LiNa$_2$SbTe$_4$ [I-4] was studied in DFT-PBEsol, where its calculated band gap equals 0.26 eV.
Within r2SCAN+SOC, conduction electrons in YCN$_2$F [P2$_1$/m] is found to have a highest power factor over relaxation time (300 K) of 6.0 ×10¹⁰ W/(m K² s), a highest power factor over relaxation time (600 K) of 15 ×10¹⁰ W/(m K² s) and a highest power factor over relaxation time (900 K) of 25 ×10¹⁰ W/(m K² s).